First-principles data

Crystal; Symmetry; Functional; Reflectance (450 nm) [%]; Reflectance (550 nm) [%]; Reflectance (633 nm) [%]; Reflectance (650 nm) [%]
Sc-Ru-Ga compound Sc5RuGa4; P4/mmm; r²SCAN; 56; 56; 59; 59